Computed values

Formula  Symmetry  Case  Theory  Remark  Result
marcasite-type ruthenium diantimonide  -  -  r2SCAN + SOC  The undoped crystal's own electrons and holes change the coefficient by 10 μV/K or more up to 10¹⁸ per cm³ at 300 K, up to 10²⁰ at 600 K and up to 10²⁰ at 900 K, and the second set's often at heavier doping and lower temperature too. Those values hang on the gap, and on giving electrons and holes the same relaxation time. HSE06 gives these bands a gap of 0.52 eV  undoped Seebeck coefficient α at 300 K (scattering rate ∝ DOS) 223 μV K⁻¹; undoped Seebeck coefficient α at 600 K (scattering rate ∝ DOS) 88 μV K⁻¹; undoped Seebeck coefficient α at 900 K (scattering rate ∝ DOS) 26 μV K⁻¹
Y4In2O  I4/mmm, tetragonal  -  HLE17  -  electronic density of states near the Fermi level (within about 0.4 eV) 0.635 states/eV per atom
Na2UF6  P321, trigonal  -  r2SCAN+U  has imaginary modes  softest phonon mode frequency (negative if unstable) -74 cm⁻¹; max. phonon frequency 483 cm⁻¹; highest Γ-point LO phonon wavenumber 478 cm⁻¹
CuZn2F6  P2_1/c, monoclinic  -  DFT-r2SCAN  -  Cu-projected mean phonon frequency 214 cm⁻¹; Zn-projected mean phonon frequency 185 cm⁻¹; F-projected mean phonon frequency 290 cm⁻¹
CaLaAsTe  R3m  -  r2SCAN+rVV10 and r2SCAN  -  conduction-band Fröhlich electron–phonon coupling constant 0.889; electron polaron binding energy 23 meV; polaron-renormalized electron effective mass 0.44 m0; Fröhlich coupling constant α for holes 1.07; hole-polaron binding energy E_b 27 meV; hole effective mass including the polaron correction 0.75 m0
Sc6C2S  P-31m  -  DFT-r2SCAN  -  imaginary part of the dielectric constant due to interband transitions at 3 eV 7.4; imaginary part of the dielectric constant due to interband transitions at 5 eV 5.7
Pd12CuAg3  P4/mmm, tetragonal  -  DFT-r2SCAN  -  spontaneous magnetization 0.090 T; electron spin polarisation at ε_F -16 %
KYCuS3  P2_1/m, monoclinic  -  r2SCAN+rVV10  -  plasma energy 1.57 eV; √⟨v_F²⟩ 2.06 ×10⁵ m/s; product of electrical resistivity ρ and carrier mean free path λ 43.3 ×10⁻¹⁶ Ω m²; minimum plasma frequency 0.55 eV; ħω_p (max) 2.36 eV; ρλ product along the best axis 20.5 ×10⁻¹⁶ Ω m²
orthorhombic lanthanum indium oxide  -  -  DFT-r2SCAN  -  La 5d orbital occupancy per atom 1.1; DOS-weighted average of E − E_VBM over occupied La 5d states -2.12 eV; La 4f orbital occupancy per atom 0.2; DOS-weighted average of E − E_VBM over occupied La 4f states -1.32 eV; In 5s orbital occupancy per atom 0.5; DOS-weighted average of E − E_VBM over occupied In 5s states -4.70 eV
Ag2MgSiS4  Pmn21  -  an optimally tuned hybrid (PBE-based)  -  optimally tuned short-range exact-exchange fraction 31.0 %; second central moment of the Wannier function used in the tuning procedure 2.03 Å²
HfMn5Al7  Imm2, orthorhombic  -  DFT-r2SCAN  -  main component V_zz of the EFG tensor at Hf 3.34 ×10²¹ V/m²; asymmetry parameter of the electric field gradient at Hf 0.55; abs(C_Q) for Hf 272 MHz; highest NQR transition frequency for Hf 56.5 MHz
NTe2O7  Pnma  -  r2SCAN+rVV10  -  N 2p orbital occupancy per atom 1.7; normalized first moment of the occupied N 2p projected density of states about E_F -8.01 eV; Te 5s orbital occupancy per atom 1.4; normalized first moment of the occupied Te 5s projected density of states about E_F -8.44 eV; Te 5p orbital occupancy per atom 1.8; normalized first moment of the occupied Te 5p projected density of states about E_F -4.46 eV
Zn5SeS4  I-4  -  r2SCAN+rVV10  -  net spin moment 0.00 μ_B/atom
Ba2Mg2CuP3  P63/mmc  -  DFT-r2SCAN  -  modulus of rigidity (G) 40.0 GPa; E 97.4 GPa; Poisson ratio 0.22; mass per unit volume 4.08 g/cm^3; bulk modulus of elasticity 57.6 GPa; universal anisotropy index A^U 0.02
crocoite (lead(II) chromate)  -  -  r2SCAN shifted to the HSE06 gap  -  photon energy at which the direct absorption coefficient reaches 1 μm⁻¹ 2.94 eV; calculated onset energy in excess of the band gap E_g 0.09 eV; photon energy at which the direct absorption coefficient reaches 10 μm⁻¹ 3.43 eV; direct contribution to the absorption coefficient at 589 nm 0.00 per μm; theoretical maximum power conversion efficiency of a 0.5 μm thick solar cell from direct absorption 5.1 %
Ti2VSe4  C2/m, monoclinic  -  DFT-r2SCAN  -  average volume per atom 20.0 Å^3/atom
K8SrTe6  I-42m, tetragonal  -  r2SCAN+rVV10  -  NN Te–Te separation 3.05 Å; shortest Sr–Te distance 3.24 Å; shortest K–Te distance 3.56 Å
ZrPtGe  Pnma, orthorhombic  hole transport  HSE06 + SOC  -  thermoelectric power (TEP) at 300 K with doping of 1e+18 per cubic centimetre -25 μV K⁻¹; thermoelectric power (TEP) at 300 K with doping of 1e+19 per cubic centimetre -23 μV K⁻¹; thermoelectric power (TEP) at 300 K with doping of 1e+20 per cubic centimetre -1 μV K⁻¹; thermoelectric power (TEP) at 300 K with doping of 1e+21 per cubic centimetre 46 μV K⁻¹
CsFePO4  P2_1, monoclinic  -  r2SCAN+U  -  E_form -2.32 eV/atom
YFeAl  Imma, orthorhombic  -  DFT-r2SCAN  -  PDOS(E_F) of yttrium 4d orbitals per eV per atom of Y 0.52; PDOS(E_F) of iron 3d orbitals per eV per atom of Fe 0.68; PDOS(E_F) of aluminum 3p orbitals per eV per atom of Al 0.26
AlTiN2  R-3m, rhombohedral  manganese dissolved at low concentration  DFT-r2SCAN  -  E_sol(Mn) -0.42 eV; solution enthalpy ΔH_sol of Mn at the solid solubility limit -0.13 eV; change in supercell volume due to one Mn atom 4.0 Å^3
BaZn3Sn4O12  Im-3, cubic  tin on the zinc site (Sn_{Zn})  DD-RSH-CAM  further charges may be stable  E(2+/1+) - E_VBM 4.08 eV; E_CBM - E(2+/1+) 0.03 eV; E(1+/0) - E_VBM 4.11 eV; E_CBM - E(1+/0) 0.00 eV
Ba2AgF8  Immm, orthorhombic  (112) surface plane, terminated by F over Ba, from the bulk band edges  DFT-HSE06  -  surface IP 8.61 eV
RhAuBi4  P4/mmm, tetragonal  -  r2SCAN+rVV10  -  average volume per atom 26.4 Å^3/atom
Ti2Mn  I4/mmm, tetragonal  -  DFT-r2SCAN  -  modulus of rigidity (G) 39 GPa
YAg5Se4  Immm  -  DFT-r2SCAN  -  effective mass of electrons along the crystallographic a axis 0.039 m0; electron effective mass along the c axis 0.12 m0; electron effective mass m_e* along the b direction 0.15 m0
ZrNi3S3  R-3  Al substituting for Ni, 1 in 12  vdW-DF  -  electronic density of states near the Fermi level (within about 0.4 eV) 0.620 states/eV per atom; spin polarization near the Fermi level -9.49 %; total magnetization of the cell 1.899 Bohr magnetons; largest local magnetic moment (spin contribution) 0.292 Bohr magnetons
NaBa3TaO6  R-3c, rhombohedral  -  DFT-r2SCAN  -  shortest Ta–O distance 2.01 Å; shortest Na–O distance 2.45 Å; shortest Ba–O distance 2.70 Å
AgNpH2Cl8  P-1, triclinic  -  r2SCAN+rVV10  -  electron effective mass m_n* (density of states) 5.3 m0; effective density of states in the conduction band at 300 K 3.1e+20 per cm³; spacing of the two lowest conduction bands in the spin channel of the CBM 0.18 eV; valence-band hole effective mass 1.3 m0; DOS effective mass m*_DOS (holes) 6.0 m0; N_V (300 K) 3.7e+20 per cm³
Zr3Cu4Si2  P-62m, hexagonal  (10-10) surface plane, terminated by ZrCu2 over Cu  DFT-r2SCAN  -  WF 3.49 eV
Sc3AsSe2  C2/c, monoclinic  (10-1) surface plane  DFT-r2SCAN  -  WF 3.13 eV
FePd5Au2  I4/mmm, tetragonal  -  DFT-r2SCAN  -  plasma energy 5.05 eV; √⟨v_F²⟩ 4.64 ×10⁵ m/s; product of electrical resistivity ρ and carrier mean free path λ 11.9 ×10⁻¹⁶ Ω m²; minimum plasma frequency 4.81 eV; ħω_p (max) 5.17 eV; ρλ product along the best axis 11.8 ×10⁻¹⁶ Ω m²